{"formula": "tetragonal Ca₂Cu₃AlSi₄", "sg": "No. 115", "xc": "r²SCAN", "states at the Fermi level [per eV per atom]": 0.22}
{"formula": "monoclinic Zr₂TiNi₃PdAs₄", "sg": "No. 6", "xc": "r²SCAN", "states at the Fermi level [per eV per atom]": 0.18}